Simulation summary

| Formula | Symmetry | Case | Theory | Result |
|---|---|---|---|---|
| Nb5Cu4Si4 (niobium copper silicide) | #87 | Ge dopant on a Si site, 1 out of 12 | r2SCAN+SOC | density of states within about 0.4 eV of the Fermi level 0.315 states/eV per atom |
| GaAl5N5Sb | #156 | +1.5% (0001) biaxial strain | rev-vdW-DF2 | density of states within about 0.4 eV of the Fermi level 0.105 states/eV per atom; energy relative to the unstrained cell 6.187 meV/atom; mean in-plane stress, positive in tension 4.935 GPa |
| Ti2MnFePt4 | Cmmm | - | DFT-r2SCAN | density of states within about 0.4 eV of the Fermi level 0.621 states/eV per atom; spin polarisation near the Fermi level -39.83 %; highest zone-centre vibration of the computed cell 289.7 cm⁻¹; largest spin moment on one atom 3.934 μB; energy of mixing from TiFePt2 and TiMnPt2 in the I4/mmm structure 5.794 meV/atom |
| RbAg3Se2 (rubidium silver selenide) | #12 | - | DFT-PBEsol | density of states within about 0.4 eV of the Fermi level 0.118 states/eV per atom |
| TaMoSSe3 | #164 | 8 GPa | vdW-DF2 | density of states within about 0.4 eV of the Fermi level 0.376 states/eV per atom |
| SnSbTe3 | #11 | P dopant on a Sb site, 1 out of 8 | BEEF-vdW | density of states within about 0.4 eV of the Fermi level 0.481 states/eV per atom |
| NiPtSb2 | P-3m1 | - | DFT-PBEsol | density of states within about 0.4 eV of the Fermi level 0.527 states/eV per atom |
| Ta-V-Nb-Ru compound TaVNbRu | #74 | - | DFT-r2SCAN | density of states within about 0.4 eV of the Fermi level 0.602 states/eV per atom; highest zone-centre vibration of the computed cell 285.8 cm⁻¹; energy of mixing from Ta2NbRu and V2NbRu in the P4/mmm structure 42.83 meV/atom |